Compound	Symmetry	Case	Theory	Remark	Result	experiment
Pb2P3O10	Cm	-	r2SCAN	-	reflectance (450 nm) 8 %; reflectance (550 nm) 7 %; reflectance (633 nm) 7 %; reflectance (650 nm) 7 %	-
Y4N2Te2S	C2/m	-	r²SCAN shifted to the HSE06 gap	-	refractive index at 589 nm (at 60° from c) 2.72; refractive index at 589 nm (at 18° from a) 3.00; refractive index at 589 nm (along b) 3.01	-
MgSe	P-43m	-	DD-RSH-CAM with spin-orbit coupling	-	calculated band gap 4.7 eV	MgSe (zinc blende, F-43m): band gap = 4.05 eV (300 K)
Sc6Ge2SiS3	C2/m	-	r2SCAN	-	states at the Fermi level per eV per atom of its element (Sc 3d) 0.28; states at the Fermi level per eV per atom of its element (Ge 4s) 0.001; states at the Fermi level per eV per atom of its element (Ge 4p) 0.26; states at the Fermi level per eV per atom of its element (Si 3p) 0.25; states at the Fermi level per eV per atom of its element (S 3p) 0.044	-
ordered Mg0.5Cd0.5Te	P3m1	Al incorporated on the Mg sublattice, under the most favorable growth conditions for the defect	r²SCAN+rVV10 with HSE06 band edges	-	formation energy with Fermi level in mid gap 0.09 eV	-
zirconium dialuminide	P63/mmc	-	r2SCAN	-	mean Bader basin volume (Zr) 17.5 Å³; mean Bader basin volume (Al) 17.6 Å³	-
CdAgNaSiO4	I-4	-	SevenNet-l3i5 (machine-learned potential)	without LO-TO splitting	highest zone-center phonon frequency 823 cm⁻¹	-
In2LiAgSe4	I-4	with the lattice vectors of NaLiIn2Se4	PBEsol	-	lowest optical phonon at the zone centre (negative if imaginary) 43.10 cm⁻¹	-
Rb2LiVS4	Fddd	-	r²SCAN and r²SCAN+rVV10	-	electronic permittivity 3.76; ionic permittivity 2.71; refractive index 1.94; birefringence 0.137; reflectance below the gap 0.102; electronic polarisability 24.8 Å³ per formula unit	-
CoBa2B6O12	R-3	-	r²SCAN+U and HSE06	-	static dielectric constant 7	-
InAlTe3	Cc	-	r²SCAN+rVV10	-	formation energy -0.5 eV per atom	-
Cu2Ag7	C2/m	-	r²SCAN+SOC	doubtful: it includes the strain energy of another functional's geometry	formation energy 0.0 eV per atom	-